Calculated properties

Crystal & Symmetry & Method & Result \\
\hline
trigonal Ge$_{2}$Te$_{3}$ & P$\bar{3}$1m, no. 162 & DFT-r2SCAN & unit cell volume 365.9 Å³; number of formula units Z 2 \\
monoclinic LaY$_{3}$Ru$_{4}$Pb$_{4}$Si$_{4}$ & Cm, no. 8 & HSEsol & conventional cell volume (32 atoms) 658.2 Å³; volume per atom 20.57 Å³ \\
monoclinic Rb$_{4}$As$_{2}$S$_{5}$ & Cm, no. 8 & r2SCAN+rVV10 & conventional cell volume (22 atoms) 720.5 Å³; volume per atom 32.75 Å³ \\
monoclinic Ni$_{4}$GeSi$_{3}$ & Pm, no. 6 & DFT-PBEsol & conventional cell volume 98.15 Å³; number of atoms in the cell 8 \\
Sn4S5 & I4/m & r2SCAN+D3(BJ) & cell volume V (Z = 2) 432.3 Å³ \\
K3Re2OBr10 & I422 & r2SCAN+rVV10 & cell volume V (32 atoms) 936.6 Å³; volume per atom 29.27 Å³ \\
monoclinic InAlSe$_{3}$ & Cc, no. 9 & DFT-PBEsol & unit cell volume (Z = 4) 534.3 Å³; volume per atom 26.71 Å³ \\
tetragonal Al$_{2}$TaNbO$_{8}$ & I$\bar{4}$, no. 82 & DFT-PBE & unit cell volume (24 atoms) 236.4 Å³ \\